First-principles data

With HISS, we obtain for AlGa3PN3 (space group Pm, #6) a theoretical direct band gap of 1.384 eV.

Calculations on Sr3PbTe4 (space group Pmmm) with hybrid DFT (HSE06) yield a theoretical direct band gap of 2.206 eV.